Formula & Space group & Theory & Remark & Result \\
\hline
C4Cl3CoO4Sn & R3, no. 146 & HSE06+BSE & - & energy of the lowest bright exciton 3.329 eV \\
Ba3UZr2O9 & P-3m1 & r²SCAN+U & - & hole mass (in the ab plane) 3.0 m_e \\
Ba4Bi2ScTaO12 & P2/m, no. 10 & r2SCAN & - & volume 15.3 Å³ per atom \\
C40H16Br2N8O2 & C2, no. 5 & r²SCAN+rVV10 & - & quadrupole coupling size (Br) 547 MHz; highest NQR line (Br) 274 MHz \\
NiCuAu2 & Cmmm, no. 65 & r2SCAN & - & bulk modulus 168 GPa \\
Mo2P3 & P-6m2, no. 187 & revTPSS & - & density of states within about 0.2 eV of the Fermi level 0.244 states/eV per atom \\
manganous sulfate (MnSO4) & Cmcm, no. 63 & LAK & in its own antiferromagnetic order & net magnetic moment 0.00 μB per atom \\
Cd4OSe3 & P-43m, no. 215 & HSE06 & - & lattice thermal conductivity in its best direction at 300 K by the Boltzmann equation in HSE06 3.35 W/(m K) \\
AuCu2Zn & P4/mmm & HISS & - & lowest optical phonon at the zone centre (negative if imaginary) 111.0 cm⁻¹ \\
stannic selenite (Sn(SeO3)2) & Pa-3, no. 205 & r2SCAN & - & volume 15.5 Å³ per atom \\
NbW2 & P-3m1, no. 164 & r2SCAN & - & electrons per atom (filled shells, Nb 4d) 4.3; band centre from the Fermi level (filled shells, Nb 4d) -2.30 eV; electrons per atom (filled shells, W 5d) 4.9; band centre from the Fermi level (filled shells, W 5d) -2.48 eV \\
Mn3Ni3AsP2 & P-62m, no. 189 & r2SCAN & - & bulk modulus 130 GPa \\